| crystal | symmetry | method | net magnetic moment [μB/formula unit] |
|---|---|---|---|
| K2Sn(NH2)6 | R-3 | DFT-r2SCAN | 0.00 |
| Mg3BeAl4Si4C9 | Cmcm | DFT (LDA) | 0.00 |
| NaBe2P2 | P-3m1 | DFT-r2SCAN | 0.00 |
| Nb₃Be₂ | P4/mbm | DFT-r2SCAN | 0.00 |
| Pb₃Bi₂₄HfTe₁₂Se₁₂S₄ | Cm | DFT-r2SCAN | 0.00 |
| ScCrO2Br2 | Pmm2 | r2SCAN+U+rVV10 | 3.0 |
| NbRuP | Pnma | DFT-r2SCAN | 0.00 |
| WC-type molybdenum mononitride | - | DFT-r2SCAN | 0.00 |